Task: estimate the r²SCAN+U result for B$_2$BaMnO$_6$ (space group R$\bar{3}$).
Answer: mean combined spin moment of each Mn atom and the polarization it induces 3 μB

Q: What does DFT-HSE06 give for the InSbSe$_3$ (103) surface (space group Pnma) (outermost layer a half layer of Se, subsurface Se, In, Sb, Se, Sb, InSe, a half layer of Se and Se, from the bulk band edges)?
A: The surface electron affinity (EA) is 4.51 eV.

Task: estimate the r²SCAN+rVV10 result for C$_{13}$H$_4$F$_5$N (space group P$\bar{1}$).
Answer: distance to the convex hull 323 meV per atom, atomisation energy per atom 5.55 eV atom⁻¹ and ρ 1.87 g cm⁻³

Task: estimate the r²SCAN+U result for the zinc chromium oxide Zn$_2$Cr$_3$O$_8$ (space group P6$_3$mc).
Answer: Curie temperature (Tc) 155 K, mean-field transition temperature T$_{MF}$ 331 K, Curie–Weiss temperature 331 K, spin-wave bandwidth 126 meV, spin wave stiffness D 98 meV Å² and exchange stiffness A 1.7 pJ/m

Q: What does DFT-r2SCAN give for the strontium palladium indium antimonide Sr$_2$Pd$_4$In$_3$Sb (space group P$\bar{4}$m2)?
A: The ε$_1$ at 633 nm is -13 and the absorptive part ε$_2$ of the complex permittivity for 633 nm light is 10.

Task: estimate the HSE06+SOC result for n-type conduction in lithium phosphide Li$_3$P$_7$ (space group P2$_1$2$_1$2$_1$).
Answer: thermoelectric power at 900 K and a carrier density of 1e+18 cm⁻³ -762 μV/K, thermoelectric power at 900 K and a carrier density of 1e+19 cm⁻³ -563 μV/K, thermoelectric power at 900 K and a carrier density of 1e+20 cm⁻³ -365 μV/K and thermoelectric power at 900 K and a carrier density of 1e+21 cm⁻³ -170 μV/K

Q: What does SevenNet-l3i5 (machine-learned potential) give for intermetallic CoNiCu$_3$ (space group Imm2) (remark: without LO-TO splitting)?
A: The highest-frequency Γ mode without LO–TO splitting is 267 cm⁻¹.

Q: What does r²SCAN+SOC give for positive charge carriers (holes) in beta-B$_3$BiO$_6$ (space group P2$_1$/c)?
A: The peak thermoelectric power factor per relaxation time at room temperature is 8.5 ×10¹⁰ W/(m K² s), the peak thermoelectric power factor per relaxation time at 600 K is 14 ×10¹⁰ W/(m K² s) and the peak thermoelectric power factor per relaxation time at 900 K is 17 ×10¹⁰ W/(m K² s).

Q: What does r²SCAN+U shifted to the HSE06 gap give for the actinium titanium vanadium oxide Ac$_2$TiVO$_6$ (space group P2$_1$/c)?
A: The calculated energy difference ΔE (absorption onset minus band gap) is 0.30 eV, the direct optical absorption onset E$_{onset}$ at 10 μm⁻¹ is 1.95 eV, the linear absorption coefficient (direct transitions, 589 nm) is 56 per μm and the ideal solar conversion efficiency of a 0.5 micron thick PV cell without phonon-assisted absorption is 18.3 %.

Task: estimate the DFT-r2SCAN result for the lanthanum scandium nickel germanide La$_2$ScNi$_3$Ge$_4$ (space group P$\bar{4}$m2).
Answer: unscreened plasma frequency 3.30 eV, RMS Fermi velocity 3.93 ×10⁵ m/s, electrical resistivity times electron MFP 18.7 ×10⁻¹⁶ Ω m², smallest principal plasma frequency 1.50 eV, highest plasma frequency ω$_p$ in any direction 3.90 eV and resistivity × MFP along the best axis 13.6 ×10⁻¹⁶ Ω m²

Q: What does DFT-r2SCAN give for Ag$_2$O$_7$S$_2$ (space group P$\bar{1}$)?
A: The distance to the convex hull is 0.0 meV per atom, the atomisation energy per atom is 3.95 eV atom⁻¹ and the ρ is 4.43 g cm⁻³.

Task: estimate the r²SCAN+rVV10 with HSE06 band edges result for a substitutional lithium impurity at the cadmium site in Ag$_2$CdGeSe$_2$Te$_2$ (space group C2) (in the growth that favours it most).
Answer: formation energy (E$_F$ = E$_g$/2) 0.44 eV

Task: estimate the r²SCAN+rVV10 result for NbP$_2$S$_6$ (space group P1) (at 300 K).
Answer: median velocity of phonons carrying heat along the best-conducting direction 2.3 km s⁻¹ and median lifetime of the phonons responsible for heat conduction along the easiest heat-flow direction 15 ps

Q: What does DFT-r2SCAN give for Ti6VAl5 (space group P2/m)?
A: The lattice parameter along the a axis is 4.759 Å, the lattice constant b is 5.816 Å, the length of lattice vector c is 6.926 Å, the ρ is 4.111 g cm⁻³, the mean nearest-neighbor separation is 2.752 Å and the conventional-cell β is 94.64 deg.

Task: estimate the r²SCAN+rVV10 result for amorphous Si66Al34 oxynitride with 60% N (remark: a learned potential made the glass).
Answer: ⟨Z*⟩ of Al 2.79 e, ⟨Z*⟩ of N -2.32 e, ⟨Z*⟩ of O -1.98 e and ⟨Z*⟩ of Si 3.20 e

Q: What does r²SCAN and r²SCAN+rVV10 give for Cd$_4$SeTe$_3$ (space group Pmm2) (remark: signs depend on the cell's orientation)?
A: The electronic term of the EO tensor element r$_{42}$ is 4.56 pm/V, the electronic term of the EO tensor element r$_{23}$ is 4.54 pm/V, the electronic term of the EO tensor element r$_{51}$ is -4.42 pm/V, the electronic term of the EO tensor element r$_{13}$ is -4.41 pm/V and the electronic term of the EO tensor element r$_{33}$ is -0.01 pm/V.

Q: What does MACE-MPA-0 (machine-learned potential) give for V7InN2 (space group P4/mmm) (remark: without LO-TO splitting)?
A: The highest-frequency Γ mode without LO–TO splitting is 684 cm⁻¹.

Q: What does r²SCAN+rVV10 give for a free-standing 2D crystal of cobalt selenide CoSe (two layers, parallel, Se over Se)?
A: The average DOS within approximately ±0.2 eV of the Fermi level is 0.858 states/eV per atom and the interlayer binding energy E$_b$ of the two sheets is 0.312 J/m^2.

Q: What does r²SCAN+rVV10 give for Zn3Sn3P4 (space group R3m)?
A: The ρ is 5.37 g cm⁻³, the decomposition energy (negative if stable) is 124 meV per atom, the atomisation energy per atom is 3.06 eV atom⁻¹ and the N(E$_F$) is 0.17 per eV per atom.

Task: estimate the DFT-r2SCAN result for the (100) surface of strontium gold silicide SrAuSi$_3$ (space group I4mm) (outermost layer SrAuSi$_3$, subsurface SrAuSi$_3$).
Answer: E$_{vac}$ − E$_F$ 3.64 eV

Q: What does SCAN+rVV10 give for BaBr$_5$ClPb$_2$ (space group Cm) (remark: doubtful: it includes the strain energy of another functional's geometry)?
A: The ΔE$_f$ is -1.67 eV atom⁻¹.

Task: estimate the DFT-r2SCAN result for intermetallic Sc$_2$HfGa$_2$ (space group P4/mbm).
Answer: saturation magnetization 0.17 T and spin polarization of the density of states at the Fermi level -4 %

Q: What does DFT-r2SCAN give for the lithium cerium yttrium sulfide Li$_4$CeY$_3$S$_8$ (space group R$\bar{3}$m)?
A: The separation of the two highest valence bands in the VBM spin channel is 1.93 eV and the absolute VBM↑–VBM↓ separation is 1.92 eV.

Task: estimate the DFT-r2SCAN result for B$_2$Mo$_5$P (space group I4/mcm).
Answer: density of electronic states at ε$_F$ 0.61 per eV per atom